Calculated properties

1. Ti-Co-Al compound Ti2CoAl5 (C2/m): PET-OMat-S (machine-learned potential) volume of the conventional unit cell (16 atoms) 244.5 Å³
2. LaSF (P-6m2): DFT-r2SCAN volume of the conventional unit cell (Z = 1) 59.54 Å³, volume per atom 19.85 Å³
3. strontium carbide (SrC2) (I4/mcm): DFT-r2SCAN volume of the conventional unit cell 207.8 Å³, number of atoms in the cell 12, volume per atom 17.32 Å³
4. lanthanum zinc titanium oxide (La2ZnTiO6) (P2_1/c): DFT-PBEsol volume of the conventional unit cell 243.4 Å³, number of formula units Z 2, volume per atom 12.17 Å³
5. K4BiPCl12 (R-3m): MACE-MPA-0 (machine-learned potential) volume of the conventional unit cell (hexagonal axes) 1692 Å³, number of atoms in the cell 54
6. lithium silver hydride (LiAg2H6) (P321): DFT-PBEsol volume of the conventional unit cell (9 atoms) 79.98 Å³
7. BiTeCl (P6_3mc): r²SCAN+rVV10 volume of the conventional unit cell (6 atoms) 198.4 Å³
8. Sn2PtS5Se (P3m1): optB88-vdW volume of the conventional unit cell (9 atoms) 200.7 Å³
9. In6CN2 (C2/m): vdW-DF3-opt1 volume of the conventional unit cell (Z = 2) 310.8 Å³
10. Pb2SnSSe2 (Imm2): PET-OMat-S (machine-learned potential) volume of the conventional unit cell 340.3 Å³, number of formula units Z 2, volume per atom 28.35 Å³
11. W-Ag-Cu-Al compound W2AgCuAl8 (P312): DFT-r2SCAN volume of the conventional unit cell (Z = 1) 182.0 Å³
12. SrMnTeO6 (P312): DFT-HSE06 volume of the conventional unit cell 120.6 Å³, number of formula units Z 1